DFT results

r²SCAN predicts that LiGaW2O8 [P2/c] (temp. 300 K) has a phonon thermal conductivity (κ_ph) of 3.3 W m-1 K-1, a monoisotopic lattice thermal conductivity of 3.3 W m-1 K-1, a κ_L at 100 nm grain size of 2.7 W m-1 K-1, a lattice contribution to the thermal diffusivity of 1.2 mm²/s, an isochoric volumetric heat capacity of 2.82 MJ/(m³ K) and a heat-capacity-weighted anharmonic linewidth (% of frequency) of 3.0.

r²SCAN predicts that Zr5AlSn2 [I4/mcm] has a d ln M/d ln V of 19.1 and a bulk modulus of 110 GPa.